Calculated properties

| Crystal | Symmetry | observed | Theory | Remark | Result |
|---|---|---|---|---|---|
| SrSnSeS | I-4m2, No. 119 | - | vdW-DF3-opt2 | - | calculated lowest direct bandgap 0.90 eV |
| K3AsSe4 | R3c, No. 161 | - | HSE | - | calculated lowest direct bandgap 2.07 eV |
| Li2Mg(CO3)2 | P-1, No. 2 | - | HSE | - | calculated lowest direct bandgap 7.55 eV |
| Sr3NiRu2O9 | C2/c, No. 15 | - | r²SCAN | - | calculated lowest direct bandgap 1.16 eV |
| MgAu2SnS4 | I-42m, No. 121 | - | HSE | - | calculated lowest direct bandgap 0.57 eV |
| CsTl2I4 | I4/mmm | - | HSE | - | calculated lowest direct bandgap 1.20 eV |
| DyCuW2O8 | P-1, No. 2 | - | HSE | 4f levels left out | calculated lowest direct bandgap 2.70 eV |
| RhPSe | P213, No. 198 | - | HSE | - | calculated lowest direct bandgap 2.11 eV |
| monoclinic VO2 | P21/c, No. 14 | density = 4.65 g/cm³ | HSE | - | calculated lowest direct bandgap 2.21 eV; calculated density 4.65 g/cm³ |
| Li5TiN3 | Imm2, No. 44 | - | HSE | - | calculated lowest direct bandgap 4.51 eV |
| Li2TeO4 | P-1, No. 2 | - | r²SCAN | - | calculated lowest direct bandgap 3.24 eV |
| Rb2MgSe2 | Ibam, No. 72 | - | HSE | - | calculated lowest direct bandgap 3.51 eV |
| Cs34Sr7S24 | P1 | - | HSE | - | calculated lowest direct bandgap 2.90 eV |
| K6Ti2S9 | P2, No. 3 | - | HSE | - | calculated lowest direct bandgap 2.02 eV |
| Cs2Hf4O9 | P21/m, No. 11 | - | r²SCANh | - | calculated lowest direct bandgap 5.38 eV; calculated band gap with SOC 5.30 eV; calculated density 6.97 g/cm³; signed distance to the hull of all other phases (positive above) 19 meV/atom |
| TlCl | Cmcm, No. 63 | TlCl (Pm-3m): smallest direct gap = 3.42 eV, density = 7 g/cm³ (288 to 298 K) | HSE06+D3 | - | calculated lowest direct bandgap 3.08 eV; calculated density 6.70 g/cm³ |